First-principles data

[PET-OMAD-S (machine-learned potential)] tetragonal Be2 S1 Se1 (No. 115), 1/1 superlattice: cell volume per atom = 15.5 Å^3/atom
[DFT (r2SCAN)] hexagonal Cu3 K1 S3 (No. 187): cell volume per atom = 19.0 Å^3/atom